PBEsol predicts that HfGeN2 in C2/m has a cell volume V (16 atoms) of 209.8 Å³.